Formula; Symmetry; Case; Functional; 50% thermal conductivity accumulation frequency at 100 nm grain size [1/cm]; 90% thermal conductivity accumulation frequency at 100 nm grain size [1/cm]
KHC3O2; #14; at 300 K; r2SCAN; 47; 108
ZnIrTaO6; #102; at 600 K; r2SCAN; 66; 230